r2SCAN+rVV10 predicts that the thallium copper bromide Tl₃CuBr₆ (No. 14) has a cell volume (Z = 2) of 589.4 Å³. HSE predicts that LaGeS (No. 129) has a unit cell volume (6 atoms) of 144.7 Å³. LDA predicts that TiO₂-II (No. 60) has a unit cell volume of 119.3 Å³, a number of atoms in the cell of 12 and a volume per atom of 9.939 Å³. r²SCAN predicts that the sodium rhodium niobium oxide NaRh₂NbO₆ (No. 146) has a unit cell volume (hexagonal axes) of 2669 Å³, a number of formula units Z of 24 and a volume per atom of 11.12 Å³. GGA-PBE predicts that Ga2O3 (R3m) has a conventional cell volume (hexagonal axes) of 159.9 Å³ and a number of formula units Z of 3. GGA-PBEsol gives the Mn-Al compound MnAl (No. 221) a unit cell volume (2 atoms) of 24.72 Å³. MS0 predicts that CaZrPd2 (P4/mmm) has a unit cell volume of 82.60 Å³ and a number of atoms in the cell of 4. r²SCAN gives the Li-Mg-Cu compound LiMgCu (No. 107) a unit-cell volume of 93.24 Å³ and a number of formula units Z of 2. GGA-PBEsol gives half-Heusler BiPtCe a cell volume of 309.3 Å³ and a number of atoms in the cell of 12. GGA-PBEsol predicts that the gallium aluminum indium antimonide Ga₃AlIn₂Sb₆ (No. 8) (remark: doubtful: the cells may differ in a second way, such as a distortion that only some of them made, so their differences needn't come from the stated change) has a unit cell volume (24 atoms) of 579.9 Å³. HSE predicts that the cesium sodium arsenide Cs₃Na₃As₂ (No. 156) has a unit-cell volume of 318.5 Å³ and a number of formula units Z of 1. GFN1-xTB (tight binding) gives B2 NiSi a unit cell volume of 26.05 Å³ and a number of atoms in the cell of 2. r²SCAN gives HfZr2Si3O12 (P2) a conventional cell volume of 279.3 Å³ and a number of atoms in the cell of 18. rVV10 gives the barium bismuth telluride BaBi₂Te₄ (No. 166) a volume of the conventional unit cell (hexagonal axes, Z = 3) of 804.1 Å³. PBE0-1/3 predicts that HgCd3TeSe3 (R3m) has a volume of the conventional unit cell (hexagonal axes, 24 atoms) of 726.7 Å³. r²SCAN gives the scandium nickel germanide Sc₃NiGe₂ (No. 62) a conventional cell volume of 445.4 Å³ and a number of formula units Z of 4.